First-principles data

We ran PET-MAD, harmonic (on a structure that the potential relaxed and DFT didn't) on ordered Sn0.2Ge0.8Te in R3m and found that its edge ratio ν_high/ν_low of the lowest-lying vibrational band gap predicted by an ML potential (1 for a gapless spectrum) is 1, its EZP (ML potential) is 18.4 meV per atom, its vibrational entropy at 298 K from a machine-learning potential is 91.4 J/(mol K) and its MLIP harmonic CV(298 K) is 48.8 J/(mol K).
When Ba2PbBrCl5 in Cm is calculated with a learned potential, harmonic, on a structure that the potential relaxed and DFT didn't, the edge ratio ν_high/ν_low of the lowest-lying vibrational band gap predicted by an ML potential (1 for a gapless spectrum) is 1, the EZP (ML potential) is 21.5 meV per atom and the vibrational entropy at 298 K from a machine-learning potential is 388.8 J/(mol K).
We ran PET-MAD, harmonic (on a structure that the potential relaxed and DFT didn't) on Bi2PbMg4Rb in P4/mmm (element: Rb) and found that its edge ratio ν_high/ν_low of the lowest-lying vibrational band gap predicted by an ML potential (1 for a gapless spectrum) is 1.45, its EZP (ML potential) is 24.1 meV per atom, its vibrational entropy at 298 K from a machine-learning potential is 336.0 J/(mol K), its MLIP harmonic CV(298 K) is 191.2 J/(mol K), its Rb phonon band center (MLIP) is 59 cm^-1 and its single-axis rms vibrational amplitude of rubidium at 298 K with a machine learning interatomic potential is 0.170 Å.
We ran PET-MAD, harmonic, on a structure that the potential relaxed and DFT didn't on ThCu2K2S4 in C2/m (element: K) and found that its edge ratio ν_high/ν_low of the lowest-lying vibrational band gap predicted by an ML potential (1 for a gapless spectrum) is 1.26, its EZP (ML potential) is 29.0 meV per atom, its vibrational entropy at 298 K from a machine-learning potential is 326.7 J/(mol K), its K phonon band center (MLIP) is 110 cm^-1, its average spring constant of potassium atoms from a machine-learned force field (MLFF) is 29 N/m and its single-axis rms vibrational amplitude of potassium at 0 K with a machine learning interatomic potential is 0.0647 Å.